Simulation summary

At the DFT (r2SCAN) level, MnB in #141 shows a theoretical energy gap of 0.00 eV. In experiments on MnB (Pnma), the band gap is 0 eV (a metal, no gap).

According to DFT (r2SCAN), Ca₆Ge₂O in #225 (with the lattice vectors of Ca₆Sn₂O) has a theoretical energy gap of 0.61 eV.